{"compound": "CsLiO", "space_group": "Cmce, No. 64", "system": "(100) facet", "method": "band alignment in G0W0 (on r²SCAN's bands)", "IP (G0W0, most stable surface) [eV]": 3.08, "surface electron affinity χ at the G_0W_0 level [eV]": -1.30}
{"compound": "hexagonal perovskite Ba5Nb4O15", "system": "(0001) facet", "method": "band alignment in G0W0 (on r²SCAN's bands)", "IP (G0W0, most stable surface) [eV]": 6.20, "EA (G0W0, most stable surface) [eV]": 1.69}
{"compound": "Li3AlGeO5", "space_group": "Pna21, No. 33", "system": "(010) facet", "method": "band alignment in G0W0 (on r²SCAN's bands)", "IP (G0W0, most stable surface) [eV]": 8.65, "surface electron affinity χ at the G_0W_0 level [eV]": 1.04}